{"compound": "tetragonal TaNb₃Mn₂In₂", "space_group": "I4/mmm", "method": "PBEsol", "volume of the conventional unit cell [Å³]": 530.1, "number of formula units Z": 4, "volume per atom [Å³]": 16.57}
{"compound": "TaAs", "space_group": "I41md", "method": "rev-vdW-DF2", "unit cell volume [Å³]": 140.6, "number of formula units Z": 4}
{"compound": "orthorhombic MgV₂O₅", "space_group": "Cmcm", "method": "r²SCAN+U", "conventional cell volume (Z = 4) [Å³]": 404.2, "volume per atom [Å³]": 12.63}
{"compound": "trigonal Li₄MnTe₃", "space_group": "P3̄m1", "method": "HSE06+D3", "unit-cell volume (16 atoms) [Å³]": 365.0, "volume per atom [Å³]": 22.81}
{"compound": "TiAl3-type Pd₃In", "space_group": "I4/mmm", "method": "WC", "unit cell volume (Z = 2) [Å³]": 126.0}
{"compound": "tetragonal Fe₇InCN", "space_group": "P4₂/mmc", "method": "PBEsol", "volume of the conventional unit cell [Å³]": 210.6, "number of atoms in the cell": 20}
{"compound": "monoclinic Zn₂SnGeO₆", "space_group": "C2/m", "method": "PBEsol", "cell volume V [Å³]": 229.4, "number of formula units Z": 2, "volume per atom [Å³]": 11.47}
{"compound": "cubic WCo₂Zn", "space_group": "Fm3̄m", "method": "r2SCAN", "volume of the conventional unit cell (Z = 4) [Å³]": 197.0}